Simulation summary

cubic Rb2KLuF6; r²SCAN; cell volume: 792.0 Å³; number of formula units Z: 4; volume per atom: 19.80 Å³